DFT results

Crystal; Symmetry; Functional; Result
SrYSnSb3; P-3m1, trigonal; PET-MAD, harmonic, at constant volume, on a structure that the potential relaxed and DFT didn't; constant-volume heat capacity C_V at 298 K (MLIP, harmonic approximation) 145.8 J/(mol K)
GdPdP; P63/mmc; r2SCAN meta-GGA; "E_above_hull 0.0 meV per atom; crystal binding energy relative to isolated atoms 5.19 eV per atom; density of states at the Fermi level 0.28 per eV per atom; bare electronic specific heat coefficient γ 1.95 mJ/(mol K²); mass density 8.50 g/cm³"